Computed values

compound; space group; method; result
tetragonal BiYO₄; I4₁/amd; r2SCAN+D3(BJ)-ATM; unit cell volume (Z = 4) 370.8 Å³
hexagonal InY₂RbS₄; P6̄m2; CHGNet 0.3.0 (machine-learned potential); "unit cell volume 216.3 Å³; number of atoms in the cell 8; volume per atom 27.04 Å³"
trigonal ZrHfN₂; P3̄m1; optB88-vdW; "volume of the unit cell 94.77 Å³; number of formula units Z 2"
orthorhombic YbAsS; Pnma; r2SCAN; "conventional cell volume 259.1 Å³; number of atoms in the cell 12; volume per atom 21.59 Å³"
tetragonal Ca₄Sb₂S; I4̄2d; r2SCAN+rVV10; cell volume V (28 atoms) 780.9 Å³
monoclinic HgAgS; C2/m; HSE06; "cell volume V (Z = 4) 312.1 Å³; volume per atom 26.01 Å³"
monoclinic ordered Zr₀.₂₅Ti₀.₇₅O₂; P2/m; rigid-ion Morse (force field); "cell volume V 132.6 Å³; number of atoms in the cell 12"
trigonal Ru₂RbO₆; P3̄1m; r2SCAN; "unit cell volume 144.9 Å³; number of atoms in the cell 9; volume per atom 16.10 Å³"
cubic NbLuO₄; F4̄3m; PBEsol; unit cell volume (Z = 4) 736.6 Å³
trigonal Ni₅Co₆Rh; P3m1; PBE; "volume of the conventional unit cell 135.3 Å³; number of atoms in the cell 12; volume per atom 11.27 Å³"
monoclinic C₃H₉ClSn; P2₁/m; PET-OMat-S+D3(BJ) (machine-learned potential); "conventional cell volume 326.4 Å³; number of formula units Z 2"
monoclinic Pt₂SrBa₃I₂; Pm; PBEsol; "unit cell volume 273.8 Å³; number of formula units Z 1; volume per atom 34.22 Å³"
orthorhombic VNbTa₆P₈; Pmm2; PBEsol; "unit cell volume 242.6 Å³; number of formula units Z 1"
orthorhombic AlAgNi₂; Fmmm; HISS; volume of the unit cell (Z = 4) 203.0 Å³
K3AlO3; C2/m; r2SCAN; cell volume (28 atoms) 480.2 Å³
Zn2SnTe2Se2; P2; r2SCAN; "cell volume 202.7 Å³; number of atoms in the cell 7"
tetragonal BiBaKO₄; I4mm; r2SCAN; "unit cell volume 240.2 Å³; number of atoms in the cell 14"
rhombohedral ordered Mg₀.₅Hg₀.₅S; R3̄m; r2SCAN; volume of the unit cell (hexagonal axes, 12 atoms) 289.0 Å³
monoclinic LaCN₂Cl; P2₁/m; HSE06; "unit cell volume 160.4 Å³; number of formula units Z 2"
tetragonal Ag₇Ni; I4/mmm; HSE06; cell volume (16 atoms) 267.9 Å³
rhombohedral FeSeF₇; R3̄m; r2SCAN+U+rVV10; "unit cell volume (hexagonal axes) 999.0 Å³; number of atoms in the cell 54"
L12 NbRu3; Pm-3m; MS2; "unit cell volume 57.54 Å³; number of atoms in the cell 4; volume per atom 14.38 Å³"
tetragonal Ni₃CuBa₂P₈; P4̄m2; PET-MAD-S 1.6 (machine-learned potential); "volume of the conventional unit cell 249.7 Å³; number of atoms in the cell 14"
orthorhombic C₃Se₂; Cmce; r2SCAN+D3(BJ); conventional cell volume (20 atoms) 453.8 Å³
monoclinic CsIBr₆; C2/m; PBEsol; unit cell volume (Z = 2) 619.8 Å³
orthorhombic Tl₂Pd₉CoAs₂; Cmm2; PBEsol; "conventional cell volume 442.4 Å³; number of formula units Z 2"
rhombohedral PdCoF₆; R3̄; r2SCAN+U; "cell volume (hexagonal axes) 289.9 Å³; number of atoms in the cell 24"
orthorhombic CrBiCaO₅; Pbca; r2SCAN; volume of the conventional unit cell (64 atoms) 933.8 Å³
triclinic Al₂In₂As₂SbP; P1; PBE; "volume of the conventional unit cell 217.4 Å³; number of atoms in the cell 8; volume per atom 27.17 Å³"
tetragonal TaCs₂OCl₅; I4mm; TM; unit-cell volume (Z = 2) 514.1 Å³
Co2NbMoS6; P3m1; r2SCAN+rVV10; "conventional cell volume (Z = 4) 682.0 Å³; volume per atom 17.05 Å³"
orthorhombic Mo₃Ti₂Nb; Amm2; PBEsol; "unit cell volume 188.6 Å³; number of formula units Z 2"